{"formula": "FeBiO3", "sg": "P4mm, #99", "xc": "GW (G0W0@r²SCAN)", "computed lowest direct bandgap [eV]": 2.44, "QP weight at the VBM": 0.72, "quasiparticle residue at the bottom of the conduction band": 0.79}
{"formula": "HfB12(111)/CaMg2N2(0001) junction", "xc": "r²SCAN+rVV10", "remark": "this method failed a lab check: work of separation", "W_sep [J/m^2]": 2.28}
{"formula": "rhombohedral AlBiO3", "sg": "R3c, #161", "case": "substitutional vanadium on the Al site, 12.5% V doping", "xc": "N12", "net magnetic moment of the simulation cell (spin only) [Bohr magnetons]": 2, "max. atomic spin moment ms [Bohr magnetons]": 1.749}
{"formula": "γ-GaSe", "sg": "R3m, #160", "case": "+1% uniaxial deformation along [11-20]", "measured": "unstrained GaSe (phase not stated): electron mass = 1.6 m_e (along c)", "xc": "HSE06+D3", "conduction-band effective mass [m_e]": 0.15}
{"formula": "Al11RuLa", "sg": "C2/m, #12", "xc": "DFT-r2SCAN", "Vzz(La) [×10²¹ V/m²]": -3.81, "η of the EFG at La": 0.41, "absolute value of the nuclear quadrupole coupling constant of lanthanum [MHz]": 19.0, "highest ν_NQR(La) [MHz]": 3.99, "Vzz(Ru) [×10²¹ V/m²]": -0.89, "η of the EFG at Ru": 0.69}
{"formula": "Y2GeWO8", "sg": "I-4, #82", "xc": "DFT-r2SCAN", "highest linear electro-optical (Pockels) coefficient [pm/V]": 3.88, "(n³r)_max [pm/V]": 33.2, "maximum electro-optic figure of merit n³r/ε (ε along the field) [pm/V]": 2.09}
{"formula": "In2GaAl2Sb5", "sg": "R3m", "xc": "HSE12", "conduction-band effective mass [m_e]": 0.08}
{"formula": "Ta3Ga2", "sg": "P4/mbm", "case": "(110) surface, ending in Ta2Ga2 over Ga and, on the other side, ending in Ga over Ta", "xc": "DFT-r2SCAN", "average surface energy of the two slab faces [J/m^2]": 2.77, "average isotropic surface stress (positive = tensile) [N/m]": 2.1}
{"formula": "TmPm3Cs4S8", "sg": "R-3m, #166", "xc": "r²SCAN+rVV10", "remark": "4f levels left out", "computed Eg [eV]": 2.37}
{"formula": "ZnHg2O3", "sg": "Cmc2_1, #36", "case": "(1 0 0) slab, film 5.3 angstroms in thickness", "xc": "r²SCAN+D3(BJ)", "surface electron affinity (EA) [eV]": 3.68}
{"formula": "Np2PaNa3Te6", "sg": "C2/m, #12", "xc": "r²SCAN+rVV10", "magnetic moment per atom [μ_B/atom]": 0.83}
{"formula": "AgIr2Ru", "sg": "P3m1, #156", "xc": "DFT-PBEsol", "K0 [GPa]": 269}
{"formula": "wurtzite-derived BeSiN2", "measured": "density = 3.24 g/cm³ (298 K, X-ray)", "xc": "HSE06+D3", "computed lowest direct bandgap [eV]": 6.65, "ρ [g/cm³]": 3.34, "decomposition energy ΔEd (compound minus competing phases) [meV per atom]": -154}
{"formula": "TlRb3O3", "sg": "P2_1/c, #14", "xc": "DFT-HSE06", "computed Eg [eV]": 2.90}
{"formula": "Cd2Pd3Na3", "sg": "P-62m, #189", "xc": "DFT-r2SCAN", "visible transmittance T_vis at a film thickness of 10 nm [%]": 35, "hyperbolic window width [eV]": 0.00, "absorptive part ε2 of the interband dielectric function averaged from 800 to 2500 nm": 26}
{"formula": "NaLi2C12", "sg": "P6/mmm", "xc": "DFT-r2SCAN", "ρ [g/cm³]": 2.29, "decomposition energy ΔEd (compound minus competing phases) [meV per atom]": 57, "cohesive energy per atom [eV atom⁻¹]": 6.34, "Fermi-level density of states [per eV per atom]": 0.16}
{"formula": "AlAuCu", "sg": "I4mm, #107", "xc": "DFT-r2SCAN", "Bader partial charge averaged over Cu sites [e]": -0.33, "Bader partial charge averaged over Au sites [e]": -1.52, "Bader partial charge averaged over Al sites [e]": 1.85}
{"formula": "La2BaSe4", "sg": "I-42d, #122", "xc": "r²SCAN+rVV10", "band center ε_4p − E_VBM of occupied Se states [eV]": -1.75}
{"formula": "Sn2TlCsCl6", "sg": "C2/c, #15", "xc": "r²SCAN+rVV10", "number of electrons in occupied 5p states per Cs atom": 6.0, "band center ε_5p − E_VBM of occupied Cs states [eV]": -7.05, "number of electrons in occupied 6s states per Tl atom": 1.9, "band center ε_6s − E_VBM of occupied Tl states [eV]": -4.03, "number of electrons in occupied 6p states per Tl atom": 0.7, "number of electrons in occupied 5s states per Sn atom": 1.8}
{"formula": "PdYSi", "sg": "Pmmn, #59", "case": "(0 1 0) slab, terminated by half a plane of Y, with Pd, Si, Pd, Si, 2 Y, Si, Pd, Si, Pd and 2 Y beneath", "xc": "DFT-r2SCAN", "azimuthally averaged tensile surface stress [N/m]": 1.2}
{"formula": "Au2Si", "sg": "Fm-3m, #225", "xc": "DFT-r2SCAN", "N(EF) including spin-orbit coupling [per eV per atom]": 0.36}
{"formula": "TaFeLaCaO6", "sg": "Pc, #7", "xc": "r²SCAN+U", "average on-site IFC (Ca) [N/m]": 106, "average on-site IFC (La) [N/m]": 188, "average on-site IFC (Fe) [N/m]": 156, "average on-site IFC (Ta) [N/m]": 498, "average on-site IFC (O) [N/m]": 180}
{"formula": "HfRh4Zn3", "sg": "P4/mmm", "xc": "DFT-r2SCAN", "remark": "metallic, and in good metals electrons carry most of the heat", "B/G": 2.35, "longitudinal wave speed cL [km s⁻¹]": 5.18, "transverse wave speed cT [km s⁻¹]": 2.70, "mean sound speed [km s⁻¹]": 3.02, "characteristic Debye temperature Θ [K]": 371, "minimum lattice contribution to the thermal conductivity [W/mK]": 1.0}
{"formula": "PtCo2Fe3Mn2", "sg": "C2/m, #12", "case": "+3.6% uniaxial deformation along [001]", "xc": "PET-OMat-S (machine-learned potential)", "volume [Å³/atom]": 12.7}
{"formula": "ZrLa4N4", "sg": "R-3m, #166", "xc": "r²SCAN+rVV10", "wavelength of the dip in R(λ) [nm]": 540, "R_min at the reflectivity dip [%]": 14}
{"formula": "ZrAsTe", "sg": "Immm, #71", "xc": "r²SCAN+rVV10", "ρ [g/cm³]": 6.85, "decomposition energy ΔEd (compound minus competing phases) [meV per atom]": -13, "cohesive energy per atom [eV atom⁻¹]": 4.89, "Fermi-level density of states [per eV per atom]": 0.11}
{"formula": "Cr3KTe3", "sg": "P6_3/m, #176", "xc": "DFT-r2SCAN", "convex hull distance ΔE_hull [meV per atom]": 19, "cohesive energy per atom [eV atom⁻¹]": 3.15, "ρ [g/cm³]": 4.99, "energy of formation including the spin-orbit interaction [eV atom⁻¹]": -0.556}
{"formula": "ordered Cs0.75Na0.25Pb", "sg": "Cmcm, #63", "xc": "DFT-r2SCAN", "shortest Pb–Pb distance [Å]": 3.05, "nearest-neighbour bond length d(Na–Pb) [Å]": 3.26, "nearest-neighbour bond length d(Cs–Pb) [Å]": 3.86}
{"formula": "AuGe3Te4", "sg": "Amm2, #38", "xc": "r²SCAN+rVV10", "occupied Te 5s band centre relative to EF [eV]": -11.60, "number of electrons in occupied 5p states per Te atom": 4.1, "occupied Te 5p band centre relative to EF [eV]": -3.34}
{"formula": "W2CuDyO8", "sg": "P-1, #2", "case": "holes", "xc": "r²SCAN+SOC", "remark": "The undoped crystal's own electrons and holes change the coefficient by 10 μV/K or more up to 10¹⁸ per cm³ at 900 K, and the second set's often at heavier doping and lower temperature too. Those values hang on the gap, and on giving electrons and holes the same relaxation time. r2SCAN usually makes a gap too narrow. In the DFT code and without spin-orbit coupling, HSE06 gives these bands a gap of 2.37 eV", "thermoelectric power at 300 K and a carrier density of 1e+18 cm⁻³ [uV/K]": 658, "thermoelectric power at 300 K and a carrier density of 1e+19 cm⁻³ [uV/K]": 460, "thermoelectric power at 300 K and a carrier density of 1e+20 cm⁻³ [uV/K]": 268, "thermoelectric power at 300 K and a carrier density of 1e+21 cm⁻³ [uV/K]": 111}
{"formula": "MoDyO4Cl", "sg": "C2/m, #12", "case": "Cl antisite on the O site (ClO), lattice site 8j, frac. coords. 0.2 0.31 0.15, grown under conditions where the defect forms most readily", "xc": "r²SCAN with HSE06 band edges", "defect formation energy at mid-gap [eV]": 1.03}
{"formula": "Zn4Pt3NiLa2", "sg": "P-4m2, #115", "xc": "DFT-r2SCAN", "electronic density of states at the Fermi level N(EF) [per eV per atom]": 0.42}